First-principles data

r²SCAN+U gives Fr2KMoF6 (Fm-3m, cubic) a N_V (300 K) of 4.1e+21 per cm³ and an energy separation to the next valence band of the same spin of 0.00 eV.
r2SCAN predicts that Rb4Cd3F10 (I4/mmm, tetragonal) has an energy above the convex hull of 0.0 meV/atom, a cohesive energy of 3.62 eV/atom and a density of 4.70 g/cc.